Simulation summary

DFT-r2SCAN gives MgTl2Te4 in R-3m a density of states within about 0.2 eV of the Fermi level of 0.152 states/eV per atom.